Calculated properties

Task: estimate the LDA result for Ge₃SSe₅ (#156).
Answer: unit cell volume 190.5 Å³ and number of atoms in the cell 9

Q: What does RPBE+D3 give for ZnSiN₂ (zinc silicon nitride) (#187)?
A: The volume of the conventional unit cell is 46.21 Å³ and the number of formula units Z is 1.

Task: estimate the HISS result for Ca2Ir4InGe3 (P-4m2).
Answer: conventional cell volume (10 atoms) 184.2 Å³ and volume per atom 18.42 Å³

Q: What does HSE06 give for Lu₃Rh₂Pt (#123)?
A: The unit cell volume (Z = 1) is 115.0 Å³.

Task: estimate the rev-vdW-DF2 result for WAsBi (I4/mmm).
Answer: unit cell volume 268.9 Å³ and number of formula units Z 4

Q: What does r²SCAN give for half-Heusler MgNiSb (F-43m)?
A: The conventional cell volume is 219.6 Å³, the number of formula units Z is 4 and the volume per atom is 18.30 Å³.

Task: estimate the r²SCAN result for MgGa2GeN4 (Pc).
Answer: volume of the conventional unit cell (16 atoms) 184.5 Å³

Q: What does PBEsol give for Cd₂SeTe (#166)?
A: The cell volume V (hexagonal axes) is 296.8 Å³ and the number of formula units Z is 3.

Q: What does r²SCAN give for half-Heusler TmPtSb?
A: The unit-cell volume is 282.2 Å³ and the number of formula units Z is 4.

Task: estimate the WC result for PtCu₅ (#12).
Answer: cell volume V (12 atoms) 144.9 Å³ and volume per atom 12.08 Å³

Q: What does r²SCAN give for Ba₈RhPtAg₂ (#10)?
A: The volume of the conventional unit cell is 562.9 Å³ and the number of atoms in the cell is 12.

Q: What does r2SCAN+SOC give for Cu₃Ag₃Sn₂In₂ (#6)?
A: The unit cell volume (Z = 1) is 187.3 Å³.